MoSnScO₆ [P4₂nm, #102], evaluated at temperature T = 300 K | r2SCAN+U | lattice thermal conductivity: 13 W/(m K) | isotopically pure lattice thermal conductivity: 14 W/(m K) | lattice thermal conductivity in 100 nm grains: 8.0 W/(m K) | lattice thermal diffusivity: 5.1 mm²/s | isochoric heat capacity: 2.64 MJ/(m³ K) | heat capacity weighted anharmonic linewidth percent of frequency: 1.6
Ag(111) coating on HfGeO₄(001) | r2SCAN+rVV10 (remark: this method failed a lab check: a work of adhesion's change between two substrates) | work of separation: 0.590 J/m² | work of adhesion (at most twice the metal's surface energy): 0.590 J/m² | contact angle: 122 degrees
ordered Hg₀.₅Zn₀.₅Se [Cm, #8], conduction-band electrons | HSE06 with spin–orbit coupling | Seebeck coefficient at 900 K (doping 1e+18 per cm³): -325 μV/K | Seebeck coefficient at 900 K (doping 1e+19 per cm³): -153 μV/K
A15 V₃Si | rev-vdW-DF2 | elastic constant C33: 237 GPa | elastic constant C44: 66.8 GPa | elastic constant C66: 66.8 GPa [expt.: C44 81 GPa (A15)]
Rh₃RuZr₂Hf₂ [Cm, #8] | AM05 | density of states within about 0.4 eV of the Fermi level: 0.497 states/eV per atom
ordered AlSb₀.₂₅As₀.₇₅ [P-43m, #215] | r2SCAN+rVV10 | bulk modulus: 71 GPa
SnGa₂MgN₄ [I-42m, #121] | r2SCAN+D3(BJ)-ATM | lowest optical phonon at the zone centre (negative if imaginary): 176.8 cm⁻¹ | mean electronic relative permittivity: 5.690 | long-wavelength refractive index (mean over directions): 2.385
C₁₃H₁₂O₅ [P2₁, #4] | r2SCAN+rVV10 | hole mass (along b): 9.4 m_e | hole mass (at 7° from c): 36 m_e
Zn₂Cu₄Y [I4/mmm, #139], ε_biax = +0.75% in the (001) plane | r²SCAN | lowest optical phonon at the zone centre (negative if imaginary): 99.45 cm⁻¹
Al₆Mg₂CaO₁₂ [P-6, #174] | r2SCAN shifted to the HSE06 gap | refractive index at long wavelengths: 1.73 | electronic permittivity: 2.99 | refractive index at 589 nm: 1.74 | birefringence at long wavelengths: 0.012 | birefringence at 589 nm: 0.014 | Abbe number: 78
Zn₂Pt₂LaBa [P-3m1, #164] | r²SCAN (remark: metallic, and in good metals electrons carry most of the heat) | bulk over shear modulus: 4.92 | longitudinal sound speed: 3.09 km/s | transverse sound speed: 1.23 km/s | mean sound speed: 1.40 km/s | Debye temperature: 144 K | minimum lattice thermal conductivity: 0.37 W/(m K)
CdInPTe [R3m] | PBE0 | calculated smallest direct gap: 0.980 eV